1. YScCS (R3m, #160): r2SCAN unit-cell parameter a 3.591 angstrom, c-axis length 18.40 angstrom
2. Mg3Au2 (P-3m1, #164): r2SCAN ρ × λ (worst axis) 12.3 ×10⁻¹⁶ Ω m²
3. Ta6Mo5Sn (Immm): r2SCAN mean Bader charge on tantalum atoms 0.59 e, mean Bader charge on molybdenum atoms -0.56 e, mean Bader charge on tin atoms -0.71 e
4. 6H-perovskite Ba3EuRu2O9, T = 300 K: r2SCAN a-axis lattice thermal conductivity of a single 100 nm grain 1.1 W/m-K, κL ∥ b (within one 100 nm grain) 1.1 W/m-K, intragranular κ_lat along the c axis (grain size 100 nm) 1.1 W/m-K
5. amorphous Al2Si2O7 on Si: r²SCAN with hybrid band edges (remark: a learned potential made the glass; this method failed its lab check) electron barrier height 2.239 eV, hole barrier height 5.199 eV
6. Sr9Cu2Zn4O14 (C2/m, #12), Zn on the Sr site, Wyck. 4i, x/a = 0.19, y/b = 0, z/c = 0.73: r²SCAN with HSE06 band edges E_ZPL (electron capture, initial charge +1) 2.73 eV, structural relaxation energy after a defect of charge +1 captures an electron 0.77 eV, average vibrational quantum for electron capture by a centre of charge +1 55 meV, lower bound on the Huang–Rhys factor S for electron capture in charge state +1 13.8, classical barrier height Eb for radiationless electron capture at defect charge +1 1.26 eV, emission peak energy for radiative electron capture in charge state +1 1.96 eV
7. Fe6O7F5 (C2, #5): HSE06 theoretical energy band gap 1.81 eV
8. Cd2SeS (I-42d), electrons: r²SCAN+SOC thermopower at 900 K for a doping level of 1e+18 cm⁻³ -381 μV K⁻¹, thermopower at 900 K for a doping level of 1e+19 cm⁻³ -195 μV K⁻¹, thermopower at 900 K for a doping level of 1e+20 cm⁻³ -69 μV K⁻¹